DFT results

K2LiAsO4 (C2/m) by r2SCAN -> unit cell volume (Z = 4) 478.4 Å³, volume per atom 14.95 Å³
Ag2GeSeTe2 (Cmc21) by PET-OMAD-S (machine-learned potential) -> unit cell volume 682.4 Å³, number of atoms in the cell 24, volume per atom 28.43 Å³
TiTaAl4 (Amm2) by PW91 -> unit cell volume 197.2 Å³, number of atoms in the cell 12
Ga5AlN2P4 (P3m1) by r2SCAN -> unit cell volume 206.6 Å³, number of formula units Z 1
MnGe2SeTe2 (I4/mmm) by PET-OMat-S (machine-learned potential) (remark: not the ground state) -> unit cell volume (12 atoms) 300.2 Å³
Rb2BaO2 (P-3m1) by r2SCAN+rVV10 -> unit cell volume (5 atoms) 121.0 Å³
C16 Al2Cu by EAM (force field) -> unit cell volume 176.6 Å³, number of atoms in the cell 12, volume per atom 14.72 Å³
Zn3CSe (P3m1) by MACE-MPA-0 (machine-learned potential) -> unit cell volume (5 atoms) 78.50 Å³
1T-platinum disulfide (P-3m1) by GFN1-xTB (tight binding) (remark: doubtful: it relaxed to a cell whose proportions differ from the given one's by over 8%) -> unit cell volume (3 atoms) 48.32 Å³
GaB3As4 (R3m) by PBE -> unit cell volume (hexagonal axes) 386.2 Å³, number of atoms in the cell 24
Mg2Ta2VO8 (C2/c) by PBE+U -> unit cell volume 606.3 Å³, number of atoms in the cell 52
zircon-type yttrium orthovanadate by WC -> unit cell volume (24 atoms) 316.6 Å³
magnesium oxide by PET-OMat-S (machine-learned potential) -> unit cell volume 77.14 Å³, number of formula units Z 4
V5MoRu2C2N2 (C2) by r2SCAN -> unit cell volume (Z = 2) 260.7 Å³
Nb4Al3 (P6/mmm) by HSE06 -> unit cell volume (7 atoms) 115.9 Å³
MgB4O6(OH)2 (P2) by HSE06+D3 -> unit cell volume 113.8 Å³, number of atoms in the cell 15
Tl2MnCoBr6 (P-3m1) by PET-OMat-S (machine-learned potential) -> unit cell volume 307.1 Å³, number of atoms in the cell 10
nickel(II) sulfide (P42/mmc) by PBEsol -> unit cell volume 61.09 Å³, number of formula units Z 2
Sr2CdPAs (Cmc21) by SevenNet-0 (machine-learned potential) -> unit cell volume 576.5 Å³, number of formula units Z 4
SiP2N4S (Pca21) by r2SCAN+rVV10 -> unit cell volume (32 atoms) 414.4 Å³
tetragonal CsAuI3 perovskite (I4/mmm) by r2SCAN -> unit cell volume (20 atoms) 853.8 Å³
Ru3Pt2Ni3 (P4mm) by PET-OMat-S (machine-learned potential) -> unit cell volume 105.5 Å³, number of formula units Z 1
D022 TaNi3 (I4/mmm) by PBEsol -> unit cell volume 95.24 Å³, number of formula units Z 2, volume per atom 11.90 Å³
YInN2 (P4/mmm) by LDA -> unit cell volume 53.08 Å³, number of atoms in the cell 4, volume per atom 13.27 Å³
Li2Tl2SeS3 (C2) by r2SCAN -> unit cell volume 393.6 Å³, number of formula units Z 2
Ta5Ge (Cmmm) by PBEsol -> unit cell volume 205.7 Å³, number of atoms in the cell 12
Sr4Fe2O7 (C2/m) by r2SCAN -> unit cell volume 369.5 Å³, number of atoms in the cell 26
wurtzite boron phosphide by PET-MAD-S 1.6 (machine-learned potential) -> unit cell volume 46.87 Å³, number of atoms in the cell 4
double perovskite barium magnesium tungstate by PBE -> unit cell volume (40 atoms) 546.8 Å³
Zn3BeS4 (I-42m) by r2SCANh -> unit cell volume 290.4 Å³, number of atoms in the cell 16
t-zirconium dioxide by revPBE -> unit cell volume 70.80 Å³, number of formula units Z 2
UWC2 (Pnma) by r2SCAN -> unit cell volume 203.2 Å³, number of formula units Z 4